We ran r²SCAN+U, harmonic on LiNiPO4 in #62 (remark: without LO-TO splitting) and found that its ω_max(Γ) is 1139 cm-1.
When MgZr2Rh in #99 (at a pressure of 1.5 GPa) is calculated with DFT (r2SCAN), the mean atomic volume is 19.4 Å³ per atom.